compound  space group  method  DOS at the Fermi level [per eV per atom]
Ti2NiZn3  P6/mmm  r2SCAN  0.60
BiHfSe  C2/m  r2SCAN+rVV10  0.26
YRh5  P6/mmm  r2SCAN  1.16
Pd4CuInP  P4/mmm  r2SCAN  0.29
Hf2Pd2In  P4/mbm  r2SCAN  0.47
Fe3Al2  Fdd2  r2SCAN  0.48
SrCa2  P4/nmm  r2SCAN  1.13
Sc5Mg6Zr  Cmmm  r2SCAN  0.88
Sr4La2Bi3O2  I4/mmm  r2SCAN+rVV10  0.38
Ba3IrCl2  C2/m  r2SCAN+rVV10  0.65
Ti4InGa5  P4/m  r2SCAN  0.54
Ba2ZnAl4Ge3  P-4m2  r2SCAN  0.25
MnPd9Al2  P4/mmm  r2SCAN  0.78
La2Pd2Pt6P  Amm2  r2SCAN  0.42
CaLa2Cu2  P4/mbm  r2SCAN  1.00
Lu-123 (Ba2LuCu3O7)  -  r2SCAN  0.19
Y4GeAs3  Pm-3m  r2SCAN  0.27
NaTl3Mn2Br9  P-3m1  r2SCAN+U+rVV10  0.12
Ba2CuZnSn2  P-6m2  r2SCAN  0.37
Fe2Al  I41/amd  r2SCAN  0.47
Ta6Fe5Rh  Immm  r2SCAN  0.65
Ca2Cu4Ga3  Cmce  r2SCAN  0.36
ScPd2Si  Cmcm  r2SCAN  0.39
Ba3Fe2InO9  P-3m1  r2SCAN+U  0.18